Calculated properties

La$_{4}$Tl$_{3}$ (space group I4/mmm, no. 139)
functional: r2SCAN, from the optical spectrum
free-carrier plasma frequency ω$_{p}$: 3.01 eV

Li$_{2}$O$_{6}$Ti$_{3}$ (space group I4$_{1}$/amd, no. 141)
functional: r2SCAN, from the optical spectrum
free-carrier plasma frequency ω$_{p}$: 3.60 eV